Calculated properties

RbLiNpCl$_6$ (rubidium lithium neptunium chloride) (P-31c, #163)
functional: r²SCAN+U
ΔE$_f$: -2.16 eV per atom

PdB (I41/amd)
functional: GGA-PBEsol
remark: doubtful: it relaxed to a cell whose proportions differ from the given one's by over 8%
atomic volume: 10.2 Å^3/atom